First-principles data

alpha-Al2O3 (R-3c), Mg on Al's site next to Zr on Al's site | PBE0 | association energy for (Mg_Al–Zr_Al)⁺ from Mg_Al⁰ + Zr_Al⁺ (positive = bound): 0.26 eV | association energy for (Mg_Al–Zr_Al)⁰ from Mg_Al⁻ + Zr_Al⁺ (positive = bound): 0.57 eV | association energy for (Mg_Al–Zr_Al)⁻ from Mg_Al⁻ + Zr_Al⁰ (positive = bound): 0.14 eV | association energy for (Mg_Al–Zr_Al)²⁻ from Mg_Al⁻ + Zr_Al⁻ (positive = bound): -0.41 eV